DFT results

| Compound | Symmetry | Case | Functional | Remark | Computed band gap [eV] |
|---|---|---|---|---|---|
| SbSO3F | P21/m | - | HSE | - | 4.97 |
| rhombohedral intermetallic Pt₃In₄ | No. 166 | - | HISS | - | 0.00 |
| monoclinic TaAsS | No. 14 | - | HSE | - | 0.00 |
| tetragonal intermetallic Rh₂CoPb | No. 139 | - | HSE | - | 0.00 |
| orthorhombic UH₂Te | No. 59 | - | HSE | - | 1.07 |
| Y2ScRh3Ni3In3 | Imm2 | +1% biaxial strain in the (010) plane | optB88-vdW | - | 0.00 |
| orthorhombic Cu₂US₄ (copper uranium sulfide) | No. 74 | - | HSE | - | 0.00 |
| AgCuZnTiSe4 | I-4 | - | evGW@r2SCAN | - | 1.86 |
| trigonal BaMnP₂O₈ | No. 147 | - | HSE | - | 3.60 |
| In2PN | P-4m2 | - | HSE | - | 0.00 |
| triclinic C₁₃H₁₆Ru | No. 2 | at 6 GPa | vdW-DF3-opt2 | - | 3.04 |
| SmHO | P4/nmm | - | HSE | 4f levels left out | 3.01 |